First-principles data

| Formula | Symmetry | Theory | Result |
|---|---|---|---|
| MoSr3O6 | C2/m | HSE06 | unit cell volume 295.7 Å³; number of atoms in the cell 20 |
| Ce2N2Cl5 | Cmmm | PBEsol | unit cell volume 467.8 Å³; number of formula units Z 2 |
| ZnBaSbF | P4/nmm | r2SCAN | unit cell volume (Z = 2) 193.6 Å³; volume per atom 24.20 Å³ |
| NiCo4Ir3 | P4mm | PBEsol | unit cell volume 94.53 Å³; number of atoms in the cell 8; volume per atom 11.82 Å³ |